Calculated properties

* R-3m Bi2Se3(0001) on R-3m CdCN2(01-12): r²SCAN+rVV10 W<sub>sep</sub> 0.38 J/m^2, shortest interfacial contact distance 2.99 Å, dipole potential step across the interface -0.32 eV
* NbRh<sub>6</sub>Zn<sub>5</sub> [Cmmm, #65]: r2SCAN Nb 4d projected DOS at the Fermi level (states/eV per Nb atom) 0.41, Rh 4d projected DOS at the Fermi level (states/eV per Rh atom) 0.46, Zn 3d projected DOS at the Fermi level (states/eV per Zn atom) 0.016